Simulation summary

According to r²SCAN+rVV10, AgFrO (I4/mmm) has an electron effective mass of 0.44 m0.
At the r2SCAN level, HgO₂Zn (Pna2₁) shows an electron effective mass of 0.31 m0.
At the PBEsol+D3(BJ)+U level, Cd₄SSeTe₂ (I4̄2m) shows an electron effective mass of 0.06 m0.
At the r2SCAN level, Cu₃Er₂RbS₅ (Cmcm) shows an electron effective mass of 0.67 m0.
According to PBEsol+D3(BJ), BrClH₂O₂PbSr (Cm) has an electron effective mass of 0.61 m0.
According to r2SCAN, HgTe₃Zn₂ (Cm) (Cm-ordered) has an electron effective mass of 0.07 m0.
At the LDA level, Al₃Ca₃NbO₁₄Sn₂ (P321) shows an electron effective mass of 0.51 m0.
At the r2SCAN level, FeKSe₂ (C2/c) shows an electron effective mass of 3.13 m0.
According to r2SCAN, La2AgCuO2Te2 (P-4m2) has an electron effective mass of 1.30 m0.
At the r2SCAN level, BaCe₂S₅Zn (I4/mcm) shows an electron effective mass of 1.10 m0.
At the TASK level, O₆Pb₂TiZr (P4/mmm) (remark: doubtful) shows an electron effective mass of 0.87 m0.
At the r²SCAN+rVV10 level, C₁₄H₁₂ClNO₃S (P1̄) shows an electron effective mass of 7.70 m0.
At the r2SCAN level, F₈Na₂SrTh (I4̄m2) shows an electron effective mass of 2.20 m0.
At the HISS level, La₂O₇Zr₂ (Fd3̄m) (-2% (001) biaxial strain) shows an electron effective mass of 0.83 m0.
According to r2SCAN, Zn3SnF8 (Cm) has an electron effective mass of 0.99 m0.
At the r²SCAN+U level, Cd₂Ni₂O₆Pb (C2/m) shows an electron effective mass of 0.26 m0.
According to HSE06, AlGaS₃ (Pmm2) (using the AlGaSe₃ cell parameters) has an electron effective mass of 0.35 m0.
According to r²SCAN+rVV10, Br₂CErHo (P3m1) has an electron effective mass of 0.48 m0.
At the r²SCAN+U level, Rb3CeF6 (Fm-3m) shows an electron effective mass of 0.56 m0.
According to r2SCAN, BiCuS₂ (Pm) has an electron effective mass of 0.46 m0.
At the r²SCAN+rVV10 level, KTl2CuCl5 (Ibam) shows an electron effective mass of 5.80 m0.
At the r²SCAN+rVV10 level, C₁₄H₂₄Br₃CoN₄ (P1̄) shows an electron effective mass of 4.90 m0.
At the r²SCAN+rVV10 level, K2LaPrS4 (P2/m) shows an electron effective mass of 0.66 m0.
At the PBEsol level, K2AlH5 (P4/mmm) shows an electron effective mass of 0.47 m0.